{"formula": "hexagonal vanadium diboride", "xc": "optB88-vdW", "K0 [GPa]": 280, "lab value": "bulk modulus = 322 GPa"}
{"formula": "Bi2S2Se", "sg": "Immm", "xc": "r2SCAN+rVV10", "K0 [GPa]": 41}
{"formula": "Er5Sb3", "sg": "P63/mcm", "xc": "r2SCAN+rVV10", "K0 [GPa]": 77}
{"formula": "Co2Si3", "sg": "P63/mmc", "xc": "r2SCAN", "K0 [GPa]": 188}
{"formula": "BeHfSe2", "sg": "P63mc", "xc": "r2SCAN+rVV10", "K0 [GPa]": 103}
{"formula": "hexagonal antiperovskite Ba3NSb", "xc": "r2SCAN+rVV10", "K0 [GPa]": 31}
{"formula": "CaSr4Te5", "sg": "I4/mmm", "xc": "r2SCAN+rVV10", "K0 [GPa]": 37}
{"formula": "O4ScU", "sg": "P21/c", "xc": "r2SCAN+U", "K0 [GPa]": 163}
{"formula": "GaMnPdRh", "sg": "I-4m2", "xc": "r2SCAN", "K0 [GPa]": 178}
{"formula": "Ir2Te5", "sg": "P1", "xc": "r2SCAN+rVV10", "K0 [GPa]": 86}
{"formula": "Al3GaN5Y", "sg": "Imm2", "xc": "PET-OMat-S (machine-learned potential)", "remark": "doubtful: the cell is unstable against strain in DFT", "K0 [GPa]": 163}
{"formula": "ErPt3", "sg": "Pm-3m", "xc": "r2SCAN", "K0 [GPa]": 196}